Simulation summary

[r2SCAN+rVV10] AgI3 [R-3m]: magnetic moment = 0.00 μB/atom